Simulation summary

PbCuTeO$_4$ (Cc, monoclinic)
functional: r2SCAN+rVV10
net magnetic moment: 0.00 μB per formula unit

TlO (P4mm, tetragonal)
functional: rev-vdW-DF2
total spin moment: 0.00 μB/formula unit

YNi2B2 (C2/c)
functional: DFT (PBE)
net magnetisation: 0.00 μB per formula unit

LiSc$_2$SbO$_6$ (P2$_1$/c, monoclinic)
functional: r2SCAN meta-GGA
net magnetisation: 0.00 μB per formula unit

SrB4O7 (P21212)
functional: r2SCAN meta-GGA
magnetic moment per formula unit: 0.00 μB

KMgHF2 (P63/mmc)
functional: r2SCAN+rVV10
total magnetic moment: 0.00 μB per formula unit

EuPtGe3 (I4mm)
functional: DFT (PBEsol)
remark: other calculations of this phase find no net moment
net magnetic moment: 6.72 μB per formula unit

NiAgB$_2$Cl$_8$ (P-3m1, trigonal)
functional: LDA+U
remark: another spin order may be lower
magnetic moment: 1.00 μB/formula unit

Lu4Hf2C5 (C2/m)
functional: r2SCAN meta-GGA
remark: the magnetic order is undecided
net magnetisation: 0.00 μB per formula unit

CdZnGe$_2$P$_4$ (I-4, tetragonal)
functional: HSE06 hybrid DFT
net moment: 0.00 μB/formula unit

LiMnCrO4 (Imma)
functional: r2SCAN+U
total spin moment: 0.00 μB/formula unit

Sr$_3$CoO$_6$ (C2/m, monoclinic)
functional: optB86b-vdW
remark: another spin order may be lower
magnetic moment: 3.0 μB/formula unit

GeSi$_2$N$_4$ (P-3m1, trigonal)
functional: r2SCAN+rVV10
magnetic moment: 0.00 μB/formula unit

RuCo$_5$ (Cmmm, orthorhombic)
functional: DFT (PBEsol)
remark: another spin order may be lower
net moment per formula unit: 6.05 μB

LiBaP (P-6m2, hexagonal)
functional: r2SCAN meta-GGA
net magnetisation per formula unit: 0.00 Bohr magnetons

Hf$_2$TiO$_6$ (Pbcn, orthorhombic)
functional: r2SCAN meta-GGA
total magnetic moment per formula unit: 0.00 μB

WReS3Se (P3m1)
functional: PBE+D3(BJ)
remark: another spin order may be lower
magnetic moment: 0.51 μB per formula unit

Na$_2$CuTaSe$_4$ (C2/c, monoclinic)
functional: r2SCAN meta-GGA
total spin moment: 0.00 μB per formula unit

cubic La2FeTiSe6 (Fm-3m, no. 225)
functional: r2SCAN meta-GGA
remark: doubtful; another spin order may be lower
magnetic moment: 3.63 μB per formula unit

Zr$_5$Sn$_2$C$_3$ (R-3m, rhombohedral)
functional: r2SCAN+rVV10
net magnetic moment: 0.00 μB/formula unit

ScGa2Al (P4/mmm)
functional: r2SCAN meta-GGA
net magnetisation: 0.00 μB per formula unit

HfW$_{23}$N$_{48}$ (C222, orthorhombic)
functional: r2SCAN meta-GGA
remark: the magnetic order is undecided
net moment per formula unit: 1.90 μB

FeRhO$_2$(SO$_4$) (P-1, triclinic)
functional: r2SCAN+U+rVV10
net magnetic moment: 0.00 μB/formula unit

Ba$_3$IrO$_6$ (C2/m, monoclinic)
functional: HISS
remark: not the ground state
magnetic moment per formula unit: 3.0 μB